Simulation summary

PdCuTe4 (P2/m) was studied in r2SCAN+rVV10, where its energy above hull equals 74 meV/atom, its cohesive energy equals 3.22 eV/atom, its states at Fermi level equals 0.56 per eV per atom, its unenhanced Sommerfeld coefficient equals 7.92 mJ/(mol K²), its density equals 7.16 g/cm³ and its formation energy with spin-orbit coupling equals -0.122 eV/atom.

Within r2SCAN, Zr3Hf5Sc (P63/mcm) is found to have an energy above hull of 17 meV/atom, a cohesive energy of 5.88 eV/atom, a states at Fermi level of 0.55 per eV per atom, an unenhanced Sommerfeld coefficient of 11.61 mJ/(mol K²), a density of 9.97 g/cm³ and a formation energy with spin-orbit coupling of -0.001 eV/atom.

Within r2SCAN, Cu2InSi (P21/m) is found to have an energy above hull of 90 meV/atom, a cohesive energy of 3.69 eV/atom, a states at Fermi level of 0.27 per eV per atom, an unenhanced Sommerfeld coefficient of 2.52 mJ/(mol K²) and a density of 7.16 g/cm³.

Within r2SCAN, Fe4HfSc (F-43m) is found to have an energy above hull of 0.0 meV/atom, a cohesive energy of 5.06 eV/atom, a states at Fermi level of 0.35 per eV per atom, an unenhanced Sommerfeld coefficient of 4.92 mJ/(mol K²), a density of 8.54 g/cm³ and a formation energy with spin-orbit coupling of -0.225 eV/atom.

Mg2La3Ca (P4/mmm) was studied in r2SCAN, where its energy above hull equals 26 meV/atom, its cohesive energy equals 2.94 eV/atom, its states at Fermi level equals 0.65 per eV per atom, its unenhanced Sommerfeld coefficient equals 9.24 mJ/(mol K²) and its density equals 4.05 g/cm³.

Y8Sn3SbTe4 (R-3m) was studied in r2SCAN+rVV10, where its energy above hull equals 0.0 meV/atom, its cohesive energy equals 4.99 eV/atom, its states at Fermi level equals 0.19 per eV per atom, its unenhanced Sommerfeld coefficient equals 7.0 mJ/(mol K²), its density equals 5.93 g/cm³ and its formation energy with spin-orbit coupling equals -1.362 eV/atom.

CuPd6Ba2Sb (C2/m) was studied in r2SCAN, where its energy above hull equals 75 meV/atom, its cohesive energy equals 4.03 eV/atom, its states at Fermi level equals 0.34 per eV per atom, its unenhanced Sommerfeld coefficient equals 8.0 mJ/(mol K²), its density equals 8.11 g/cm³ and its formation energy with spin-orbit coupling equals -0.510 eV/atom.

Within r2SCAN, Y2ZnAl3 (Fmmm) is found to have an energy above hull of 14 meV/atom, a cohesive energy of 3.95 eV/atom, a states at Fermi level of 0.44 per eV per atom, an unenhanced Sommerfeld coefficient of 6.24 mJ/(mol K²) and a density of 4.30 g/cm³.